Q: What does LDA give for the S_B defect in hP6-WB₂ (1 in 16)?
A: The DOS near E_F (about ±0.4 eV) is 0.242 states/eV per atom.

Q: What does HSE06+D3(BJ) give for 4Hc-TaSe2 in P63mc?
A: The DOS near E_F (about ±0.4 eV) is 0.512 states/eV per atom.